First-principles data

compound & functional & remark & pressure [GPa] \\
\hline
a-C$_{87}$Si$_{13}$ (ρ = 2.571 g/cm³) & r2SCAN+rVV10 & a learned potential made the glass & 0.6 \\